crystal & symmetry & functional & electric field gradient V$_{zz}$ at Ni [×10²¹ V/m²] & EFG asymmetry parameter η at the Ni site & magnitude of the Ni quadrupole coupling constant [MHz] & highest nuclear quadrupole resonance frequency of nickel [MHz] & electric field gradient V$_{zz}$ at In [×10²¹ V/m²] & EFG asymmetry parameter η at the In site \\
\hline
NiInIO6 & P42nm & r2SCAN meta-GGA & -0.79 & 0.74 & 3.10 & 1.68 & 4.03 & 0.22 \\